rev-vdW-DF2 gives trigonal VPtSSe₃ (P3m1) (remark: another spin order may be lower) a magnetic moment of 1.22 μB per formula unit.
r2SCAN+rVV10 gives monoclinic LiBa₂AlS₄ (P2₁/m) a magnetic moment of 0.00 μB per formula unit.
r2SCAN predicts that K3GdF6 (P21/c) has a magnetic moment of 7.0 μB per formula unit.
PBEsol predicts that rhombohedral PRhF₆ (R3̄) (remark: another spin order may be lower) has a magnetic moment of 2.0 μB per formula unit.
rev-vdW-DF2 gives orthorhombic RbNaTl₂OBr₂ (Imm2) a magnetic moment of 0.00 μB per formula unit.
r2SCAN gives NbNiB (Cmcm) a magnetic moment of 0.00 μB per formula unit.
vdW-DF-C09 predicts that rock-salt CrN (remark: not the ground state) has a magnetic moment of 1.85 μB per formula unit.
r2SCAN+rVV10 gives monoclinic Cs₃Ba₂USe₆ (C2/m) a magnetic moment of 0.00 μB per formula unit.